First-principles data

1. InAgLa2Te5 in Cmc2_1: r²SCAN+rVV10 volume of the unit cell (Z = 4) 1118 Å³
2. Al2GeSe in I-42d: DFT-r2SCAN volume of the conventional unit cell 379.2 Å³, number of formula units Z 4, volume per atom 23.70 Å³